Computed values

compound & system & theory & remark & result \\
\hline
2H-aluminium nitride & Ge–vacancy complex ($\mathrm{Ge_{Al}}$–$\mathrm{V_{Al}}$) & HSE06 hybrid DFT & - & μ$_{spin}$(q = 0) 2 μB; μ$_{spin}$(q = -1) 1 μB; μ$_{spin}$(q = -2) 0 μB \\
corundum (aluminum(III) oxide) & C–O complex ($\mathrm{C_{Al}}$–$\mathrm{O_{i}}$) & HSE06 hybrid DFT & the host may rearrange around C_Al–O_i(+3) & μ$_{spin}$(q = +3) 2 μB \\